When the vanadium self-interstitial in scheelite-type scandium orthovanadate is calculated with r²SCAN with HSE06 band edges (remark: further charges may be stable), the N_unpaired (q = +5) is 0.00, the N_unpaired (q = +3) is 2, the N_unpaired (q = +2) is 1 and the N_unpaired (q = +1) is 2.
We ran hybrid DFT (HSE06) on Rb2Cu2NiCl6 (space group P-1) and found that its magnitude of the largest Ni magnetic moment within atomic spheres is 1.69 μ_B.
We ran DFT (r2SCAN) on SrCaB5O9Cl·H2O (space group P1) (remark: signs depend on the cell's orientation) and found that its Pockels coefficient r41 is -0.97 pm/V, its Pockels coefficient r31 is 0.96 pm/V, its Pockels coefficient r23 is 0.84 pm/V, its Pockels coefficient r21 is 0.63 pm/V, its Pockels coefficient r33 is -0.35 pm/V and its Pockels coefficient r53 is 0.32 pm/V.
We ran DFT (r2SCAN) on the (221) TcMo2Si surface (space group P42/mmc) and found that its E_surf is 2.73 J/m².